DFT results

r²SCAN predicts that orthorhombic CdSr2IrO5 (Immm) has a ρ_calc of 7.103 g/cm3, a mean nearest-neighbour distance of 2.174 Å, a lattice parameter a of 3.758 Å, a length of lattice vector b of 6.011 Å, a cell parameter along the c axis of 11.59 Å and a ⟨d_NN⟩ (Ir site, 6-fold coordination) of 1.988 Å. r²SCAN predicts that rhombohedral Zr2VAl3 (R-3m) has a ρ_calc of 4.86 g/cm3, an energy above the convex hull of competing phases of -28 meV/atom, a cohesive energy of 5.00 eV/atom and a D(E_F) of 0.22 per eV per atom.